Calculated properties

Within r²SCAN with HSE06 band edges, a Sr monovacancy in monoclinic O9 P2 Sr2 Ti1 (#9) (position 4a, x/a = -0.0, y/b = 0.04, z/c = -0.0) is found to have a zero-phonon line energy E_ZPL for capture of an electron by the defect with charge -1 of 3.02 eV, an E_rel (e⁻ capture at q = -1) of 1.31 eV, a mean phonon energy of the q → q − 1 electron-capture transition with q = -1 of 80 meV, a lower limit of the Huang-Rhys parameter for electron capture at q = -1 of 16.4, a classical barrier height Eb for radiationless electron capture at defect charge -1 of 0.56 eV and an Eem (radiative e⁻ capture, initial charge -1) of 1.71 eV. Li on the Zn site in orthorhombic Ca1 O2 Zn1 (#33) was studied in r²SCAN with HSE06 band edges, where its zero-phonon line energy E_ZPL for capture of an electron by the defect with charge 0 equals 2.69 eV, its E_rel (e⁻ capture at q = 0) equals 0.81 eV, its mean phonon energy of the q → q − 1 electron-capture transition with q = 0 equals 57 meV, its lower limit of the Huang-Rhys parameter for electron capture at q = 0 equals 14.3, its classical barrier height Eb for radiationless electron capture at defect charge 0 equals 1.09 eV and its Eem (radiative e⁻ capture, initial charge 0) equals 1.88 eV. Interstitial H in alpha-MoO3 (Pnma) was studied in HSE (remark: further charges may be stable), where its ZPL position for hole capture by a center of charge 0 equals 2.48 eV, its Franck–Condon shift for hole capture at charge 0 equals 0.58 eV, its average phonon energy for hole capture in charge state 0 equals 86 meV, its lower bound on the electron–phonon coupling strength (Huang–Rhys S) for hole capture at defect charge 0 equals 6.8, its classical energy barrier for hole capture by multiphonon emission at charge 0 equals 1.54 eV and its photoluminescence peak energy for radiative recombination of a valence-band hole with the defect in charge state 0 equals 1.90 eV. Within r²SCAN with HSE06 band edges, Ge vacancy in MgGa2GeN4 (I-42m) (remark: further charges may be stable) is found to have a ZPL position for hole capture by a center of charge 0 of 2.00 eV, a Franck–Condon shift for hole capture at charge 0 of 0.69 eV, an average phonon energy for hole capture in charge state 0 of 59 meV, a lower bound on the electron–phonon coupling strength (Huang–Rhys S) for hole capture at defect charge 0 of 11.6, a classical energy barrier for hole capture by multiphonon emission at charge 0 of 0.63 eV and a photoluminescence peak energy for radiative recombination of a valence-band hole with the defect in charge state 0 of 1.32 eV. An O monovacancy in tetragonal tritin tetraoxide (#135) (on the 8g position, fractional coordinates 0.33, 0.83, 0.25) was studied in r²SCAN with HSE06 band edges, where its zero-phonon line energy E_ZPL for capture of an electron by the defect with charge +1 equals 1.69 eV, its E_rel (e⁻ capture at q = +1) equals 0.79 eV, its mean phonon energy of the q → q − 1 electron-capture transition with q = +1 equals 35 meV, its lower limit of the Huang-Rhys parameter for electron capture at q = +1 equals 23.0, its classical barrier height Eb for radiationless electron capture at defect charge +1 equals 0.25 eV and its Eem (radiative e⁻ capture, initial charge +1) equals 0.89 eV. Al on the Zn site in cubic Rh2 Se4 Zn1 (#227) was studied in r²SCAN with HSE06 band edges, where its ZPL position for hole capture by a center of charge 0 equals 1.11 eV, its Franck–Condon shift for hole capture at charge 0 equals 0.04 eV, its photoluminescence peak energy for radiative recombination of a valence-band hole with the defect in charge state 0 equals 1.07 eV and its emission bandwidth at 300 K for hole capture by a center of charge 0 equals 0.11 eV. Within r²SCAN+rVV10 with HSE06 band edges, an As antisite on the Se site in orthorhombic As3 Ga5 Se3 (#25) (2h site at (0.5, 0.35, 0.28)) (remark: further charges may be stable) is found to have a zero-phonon line energy E_ZPL for capture of an electron by the defect with charge 0 of 1.08 eV, an E_rel (e⁻ capture at q = 0) of 0.38 eV, a mean phonon energy of the q → q − 1 electron-capture transition with q = 0 of 20 meV, a lower limit of the Huang-Rhys parameter for electron capture at q = 0 of 19.0, a classical barrier height Eb for radiationless electron capture at defect charge 0 of 0.32 eV and an Eem (radiative e⁻ capture, initial charge 0) of 0.70 eV. Interstitial Hf in Ruddlesden-Popper Sr2HfO4 (I4/mmm) was studied in r²SCAN with HSE06 band edges (remark: further charges may be stable; The perfect crystal gains by a distortion that a defect or a carrier set off in another calculation, so it is probably unstable at 0 K, and these numbers are for the undistorted form), where its ZPL position for hole capture by a center of charge +2 equals 3.86 eV, its Franck–Condon shift for hole capture at charge +2 equals 1.15 eV, its average phonon energy for hole capture in charge state +2 equals 47 meV, its classical energy barrier for hole capture by multiphonon emission at charge +2 equals 1.59 eV, its photoluminescence peak energy for radiative recombination of a valence-band hole with the defect in charge state +2 equals 2.71 eV and its emission bandwidth at 300 K for hole capture by a center of charge +2 equals 0.65 eV. Si on the B site in orthorhombic Al1 B1 Ca1 O4 (#37) was studied in r²SCAN with HSE06 band edges (remark: further charges may be stable), where its ZPL position for hole capture by a center of charge -1 equals 4.98 eV, its Franck–Condon shift for hole capture at charge -1 equals 1.35 eV, its average phonon energy for hole capture in charge state -1 equals 76 meV, its lower bound on the electron–phonon coupling strength (Huang–Rhys S) for hole capture at defect charge -1 equals 17.7, its classical energy barrier for hole capture by multiphonon emission at charge -1 equals 2.44 eV and its photoluminescence peak energy for radiative recombination of a valence-band hole with the defect in charge state -1 equals 3.63 eV. Within r²SCAN with HSE06 band edges, Pm on the Cu site in orthorhombic Cu2 S2 Se1 Si1 (#44) (remark: further charges may be stable) is found to have a ZPL position for hole capture by a center of charge 0 of 1.05 eV, a Franck–Condon shift for hole capture at charge 0 of 0.50 eV, a photoluminescence peak energy for radiative recombination of a valence-band hole with the defect in charge state 0 of 0.55 eV and an emission bandwidth at 300 K for hole capture by a center of charge 0 of 0.40 eV. A Hf monovacancy in monoclinic lithium metahafnate (#15) was studied in r²SCAN with HSE06 band edges, where its zero-phonon line energy E_ZPL for capture of an electron by the defect with charge -3 equals 3.70 eV, its E_rel (e⁻ capture at q = -3) equals 1.69 eV, its mean phonon energy of the q → q − 1 electron-capture transition with q = -3 equals 54 meV, its lower limit of the Huang-Rhys parameter for electron capture at q = -3 equals 31.0, its classical barrier height Eb for radiationless electron capture at defect charge -3 equals 0.60 eV and its Eem (radiative e⁻ capture, initial charge -3) equals 2.01 eV. Within r²SCAN with HSE06 band edges, a Cd antisite on the Tl site in rhombohedral Cd1 N3 O6 Tl1 (#146) is found to have a ZPL position for hole capture by a center of charge 0 of 2.59 eV, a Franck–Condon shift for hole capture at charge 0 of 1.29 eV, an average phonon energy for hole capture in charge state 0 of 44 meV, a classical energy barrier for hole capture by multiphonon emission at charge 0 of 0.33 eV, a photoluminescence peak energy for radiative recombination of a valence-band hole with the defect in charge state 0 of 1.31 eV and an emission bandwidth at 300 K for hole capture by a center of charge 0 of 0.67 eV. Within r²SCAN with HSE06 band edges, N on the O site in monoclinic barium disilicate (#15) (frac. coords [0.24, 0.44, 0.78], Wyckoff symbol 8f) is found to have a zero-phonon line energy E_ZPL for capture of an electron by the defect with charge 0 of 3.93 eV, an E_rel (e⁻ capture at q = 0) of 1.46 eV, a mean phonon energy of the q → q − 1 electron-capture transition with q = 0 of 86 meV, a lower limit of the Huang-Rhys parameter for electron capture at q = 0 of 17.0 and an Eem (radiative e⁻ capture, initial charge 0) of 2.47 eV. An O interstitial in trigonal indium tellurate (#150) was studied in r²SCAN with HSE06 band edges, where its ZPL position for hole capture by a center of charge 0 equals 1.66 eV, its Franck–Condon shift for hole capture at charge 0 equals 0.96 eV, its classical energy barrier for hole capture by multiphonon emission at charge 0 equals 0.13 eV and its photoluminescence peak energy for radiative recombination of a valence-band hole with the defect in charge state 0 equals 0.71 eV. Within HSE, Ti on the La site in hexagonal lanthanum sesquioxide (#164) is found to have a ZPL position for hole capture by a center of charge 0 of 3.97 eV, a Franck–Condon shift for hole capture at charge 0 of 1.46 eV, an average phonon energy for hole capture in charge state 0 of 67 meV, a lower bound on the electron–phonon coupling strength (Huang–Rhys S) for hole capture at defect charge 0 of 21.7, a classical energy barrier for hole capture by multiphonon emission at charge 0 of 1.08 eV and a photoluminescence peak energy for radiative recombination of a valence-band hole with the defect in charge state 0 of 2.51 eV. A Mg monovacancy in orthorhombic Mg5 S1 Se4 (#71) (position 2a, x/a = 0, y/b = 0, z/c = 0) was studied in r²SCAN with HSE06 band edges (remark: further charges may be stable), where its zero-phonon line energy E_ZPL for capture of an electron by the defect with charge -1 equals 2.17 eV, its E_rel (e⁻ capture at q = -1) equals 0.53 eV, its mean phonon energy of the q → q − 1 electron-capture transition with q = -1 equals 29 meV, its lower limit of the Huang-Rhys parameter for electron capture at q = -1 equals 18.0, its classical barrier height Eb for radiationless electron capture at defect charge -1 equals 1.27 eV and its Eem (radiative e⁻ capture, initial charge -1) equals 1.64 eV. C on the Sn site in cassiterite (tin(IV) oxide) was studied in HSE, where its zero-phonon line energy E_ZPL for capture of an electron by the defect with charge +1 equals 1.66 eV, its E_rel (e⁻ capture at q = +1) equals 1.18 eV, its mean phonon energy of the q → q − 1 electron-capture transition with q = +1 equals 62 meV, its lower limit of the Huang-Rhys parameter for electron capture at q = +1 equals 19.1 and its classical barrier height Eb for radiationless electron capture at defect charge +1 equals 0.05 eV. Te vacancy in Bi6Ti3TeO18 (P1) was studied in r²SCAN with HSE06 band edges, where its zero-phonon line energy E_ZPL for capture of an electron by the defect with charge -2 equals 2.03 eV and its E_rel (e⁻ capture at q = -2) equals 1.30 eV. Within r²SCAN+rVV10 with HSE06 band edges, a Te antisite on the Mo site in hexagonal molybdenum(IV) telluride (#187) (2h (1/3, 2/3, z) site with z = 0.32) is found to have a ZPL position for hole capture by a center of charge -1 of 0.66 eV, a Franck–Condon shift for hole capture at charge -1 of 0.05 eV, a photoluminescence peak energy for radiative recombination of a valence-band hole with the defect in charge state -1 of 0.61 eV and an emission bandwidth at 300 K for hole capture by a center of charge -1 of 0.12 eV. N on the O site in rhombohedral Al7 Ga1 O12 (#148) (frac. coords [0.0, 0.16, 0.25], Wyckoff symbol 18f) was studied in r²SCAN with HSE06 band edges, where its zero-phonon line energy E_ZPL for capture of an electron by the defect with charge 0 equals 4.40 eV, its E_rel (e⁻ capture at q = 0) equals 1.34 eV, its mean phonon energy of the q → q − 1 electron-capture transition with q = 0 equals 77 meV, its lower limit of the Huang-Rhys parameter for electron capture at q = 0 equals 17.3 and its Eem (radiative e⁻ capture, initial charge 0) equals 3.06 eV. An O interstitial in rhombohedral tristrontium tungstate (#148) was studied in r²SCAN with HSE06 band edges, where its ZPL position for hole capture by a center of charge -2 equals 2.54 eV, its Franck–Condon shift for hole capture at charge -2 equals 1.02 eV, its average phonon energy for hole capture in charge state -2 equals 42 meV, its lower bound on the electron–phonon coupling strength (Huang–Rhys S) for hole capture at defect charge -2 equals 24.4, its classical energy barrier for hole capture by multiphonon emission at charge -2 equals 0.56 eV and its photoluminescence peak energy for radiative recombination of a valence-band hole with the defect in charge state -2 equals 1.52 eV. Within DD-RSH-CAM, B on Mg's site in MgO (Fm-3m) is found to have a ZPL position for hole capture by a center of charge 0 of 7.20 eV, a Franck–Condon shift for hole capture at charge 0 of 2.20 eV, a photoluminescence peak energy for radiative recombination of a valence-band hole with the defect in charge state 0 of 5.00 eV and an emission bandwidth at 300 K for hole capture by a center of charge 0 of 1.08 eV. Within r²SCAN+rVV10 with HSE06 band edges, Be vacancy in Hg2BeTe3 (Cmc21) (remark: further charges may be stable) is found to have a zero-phonon line energy E_ZPL for capture of an electron by the defect with charge 0 of 0.92 eV, an E_rel (e⁻ capture at q = 0) of 0.84 eV, a mean phonon energy of the q → q − 1 electron-capture transition with q = 0 of 11 meV, a lower limit of the Huang-Rhys parameter for electron capture at q = 0 of 74.9 and a classical barrier height Eb for radiationless electron capture at defect charge 0 of 0.00 eV. Sb on the Ge site in tetragonal Ge1 P4 Si1 Zn2 (#82) was studied in r²SCAN with HSE06 band edges, where its ZPL position for hole capture by a center of charge 0 equals 1.51 eV, its Franck–Condon shift for hole capture at charge 0 equals 0.24 eV, its average phonon energy for hole capture in charge state 0 equals 34 meV, its lower bound on the electron–phonon coupling strength (Huang–Rhys S) for hole capture at defect charge 0 equals 7.0, its classical energy barrier for hole capture by multiphonon emission at charge 0 equals 1.70 eV and its photoluminescence peak energy for radiative recombination of a valence-band hole with the defect in charge state 0 equals 1.28 eV. Eu on the Sr site in trigonal Ba1 Mg1 O8 Si2 Sr2 (#164) was studied in r²SCAN with HSE06 band edges (remark: Its formation energy is below zero at every Fermi level, so either the crystal takes up this defect in bulk, or a competing phase that would limit it isn't listed), where its zero-phonon line energy E_ZPL for capture of an electron by the defect with charge +1 equals 3.99 eV, its mean phonon energy of the q → q − 1 electron-capture transition with q = +1 equals 67 meV and its Eem (radiative e⁻ capture, initial charge +1) equals 3.03 eV. Within HSE, interstitial S in zinc-blende CdS (F-43m) (remark: further charges may be stable) is found to have a zero-phonon line energy E_ZPL for capture of an electron by the defect with charge +1 of 1.43 eV, an E_rel (e⁻ capture at q = +1) of 0.52 eV, a mean phonon energy of the q → q − 1 electron-capture transition with q = +1 of 39 meV, a lower limit of the Huang-Rhys parameter for electron capture at q = +1 of 13.3, a classical barrier height Eb for radiationless electron capture at defect charge +1 of 0.40 eV and an Eem (radiative e⁻ capture, initial charge +1) of 0.91 eV. Within r²SCAN+rVV10 with HSE06 band edges, a B monovacancy in orthorhombic B2 Ba1 Se4 (#66) is found to have a zero-phonon line energy E_ZPL for capture of an electron by the defect with charge 0 of 1.47 eV, an E_rel (e⁻ capture at q = 0) of 0.80 eV, a mean phonon energy of the q → q − 1 electron-capture transition with q = 0 of 22 meV, a lower limit of the Huang-Rhys parameter for electron capture at q = 0 of 36.0, a classical barrier height Eb for radiationless electron capture at defect charge 0 of 0.14 eV and an Eem (radiative e⁻ capture, initial charge 0) of 0.67 eV. An In antisite on the S site in orthorhombic silver indium disulfide (position 4a, x/a = 0.09, y/b = 0.13, z/c = 0.38) was studied in r²SCAN with HSE06 band edges (remark: further charges may be stable), where its ZPL position for hole capture by a center of charge +2 equals 0.86 eV, its Franck–Condon shift for hole capture at charge +2 equals 0.24 eV, its average phonon energy for hole capture in charge state +2 equals 21 meV, its classical energy barrier for hole capture by multiphonon emission at charge +2 equals 0.40 eV, its photoluminescence peak energy for radiative recombination of a valence-band hole with the defect in charge state +2 equals 0.62 eV and its emission bandwidth at 300 K for hole capture by a center of charge +2 equals 0.27 eV. A Zn monovacancy in orthorhombic Ga1 N1 O2 Zn2 (#36) was studied in r²SCAN with HSE06 band edges, where its ZPL position for hole capture by a center of charge -2 equals 2.37 eV, its Franck–Condon shift for hole capture at charge -2 equals 0.66 eV, its average phonon energy for hole capture in charge state -2 equals 51 meV, its lower bound on the electron–phonon coupling strength (Huang–Rhys S) for hole capture at defect charge -2 equals 12.9, its classical energy barrier for hole capture by multiphonon emission at charge -2 equals 1.10 eV and its photoluminescence peak energy for radiative recombination of a valence-band hole with the defect in charge state -2 equals 1.71 eV. Interstitial Cr in galena (PbS) (Fm-3m) was studied in r²SCAN+rVV10 with HSE06 band edges (remark: further charges may be stable), where its zero-phonon line energy E_ZPL for capture of an electron by the defect with charge +2 equals 0.48 eV, its E_rel (e⁻ capture at q = +2) equals 0.34 eV, its mean phonon energy of the q → q − 1 electron-capture transition with q = +2 equals 22 meV, its lower limit of the Huang-Rhys parameter for electron capture at q = +2 equals 15.6 and its classical barrier height Eb for radiationless electron capture at defect charge +2 equals 0.02 eV. Se on Al's site in Ag2Al2Te3Se (C2) was studied in r²SCAN+rVV10 with HSE06 band edges, where its zero-phonon line energy E_ZPL for capture of an electron by the defect with charge 0 equals 1.22 eV, its E_rel (e⁻ capture at q = 0) equals 0.35 eV, its mean phonon energy of the q → q − 1 electron-capture transition with q = 0 equals 20 meV, its lower limit of the Huang-Rhys parameter for electron capture at q = 0 equals 17.4, its classical barrier height Eb for radiationless electron capture at defect charge 0 equals 0.53 eV and its Eem (radiative e⁻ capture, initial charge 0) equals 0.86 eV. Within r²SCAN+rVV10 with HSE06 band edges, O on the Sb site in monoclinic Al2 Ga1 Sb3 (#9) (position 4a, x/a = 0.12, y/b = 0.25, z/c = 0.88) (remark: further charges may be stable) is found to have a zero-phonon line energy E_ZPL for capture of an electron by the defect with charge +1 of 0.99 eV, an E_rel (e⁻ capture at q = +1) of 0.37 eV, a mean phonon energy of the q → q − 1 electron-capture transition with q = +1 of 15 meV, a lower limit of the Huang-Rhys parameter for electron capture at q = +1 of 25.1, a classical barrier height Eb for radiationless electron capture at defect charge +1 of 0.25 eV and an Eem (radiative e⁻ capture, initial charge +1) of 0.62 eV.